First-principles data

* orthorhombic Zn3VNb2Ti6 (space group Cmmm, orthorhombic), -2.4% (001) biaxial strain: r2SCAN meta-GGA DOS within ~0.4 eV of EF 1.219 states/eV per atom, energy difference ΔE with respect to the unstrained lattice 8.427 meV/atom, mean in-plane stress σ∥ (positive = tensile) -3.572 GPa
* CaMgLaAg (space group P4mm), Li substituting for Mg, 1 in 8: WC DOS within ~0.4 eV of EF 0.878 states/eV per atom
* cubic Co7Ir (space group Fm-3m, cubic), Ni_Co defect (next to 12 Co), 1-in-28 replacement: HSE06 hybrid DFT DOS within ~0.4 eV of EF 0.272 states/eV per atom, degree of spin polarisation around EF -44.95 %, net μ_spin per cell 59.26 μ_B, maximum local spin moment 2.122 μ_B
* orthorhombic Ag3Pt13 (space group Amm2, orthorhombic): AM05 DOS within ~0.4 eV of EF 1.251 states/eV per atom
* tetragonal GaCo2Sc3 (space group P4/mmm, tetragonal), antiferromagnetic order between adjacent (110) planes: DFT (PBEsol) DOS within ~0.4 eV of EF 0.611 states/eV per atom, maximum local spin moment 0.000 μ_B, E − E(FM start) -1.57 meV per Co atom
* monoclinic AlCu2Ni (space group Cm, monoclinic), Vac_Cu⁰ defect (next to 3 Al and 9 Cu), calculated in a cell of 36 atoms: r2SCAN meta-GGA DOS within ~0.4 eV of EF 0.504 states/eV per atom
* cubic ordered Ta0.4375Nb0.5625 (space group Pm-3m, cubic): r2SCAN meta-GGA DOS within ~0.4 eV of EF 1.324 states/eV per atom
* cubic ordered FeAl1.5Ga0.5 (space group Fd-3m, cubic), cell parameters taken from Fe2Al3Si: r2SCAN meta-GGA DOS within ~0.4 eV of EF 0.588 states/eV per atom
* tetragonal ordered Sr0.25Ca0.75Au (space group P4/mmm, tetragonal), Ca_i⁰ defect, calculated in a cell of 32 atoms: rMS-RPBEl DOS within ~0.4 eV of EF 0.602 states/eV per atom
* orthorhombic GaNbTa2N (space group Cmc2_1, orthorhombic): DFT (PBEsol) DOS within ~0.4 eV of EF 0.436 states/eV per atom, Voigt–Reuss–Hill shear modulus 105.8 GPa, polycrystalline Young's modulus (Hill) 276.1 GPa, Γ-point frequency of the computational cell's topmost phonon branch 621.6 1/cm, formation energy referenced to the Cmcm phases of Ta3GaN and Nb3GaN -4.932 meV/atom, Poisson's ratio νH in the Hill approximation 0.304
* tetragonal Ni3Ta8C (space group P422, tetragonal), cell parameters taken from Ta8Si3C: DFT-LDA DOS within ~0.4 eV of EF 0.880 states/eV per atom
* Nb2GaC MAX phase (space group P63/mmc), W substituting for Nb, 1 in 16: DFT (PBEsol) DOS within ~0.4 eV of EF 0.403 states/eV per atom